{"compound": "cubic magnesium germanide", "method": "the relaxation of a second structure type (r2SCAN)", "change in DFT band gap on going to the rutile structure [eV]": -0.44, "volumetric change ΔV/V on conversion to the rutile-type polymorph [%]": 15.4}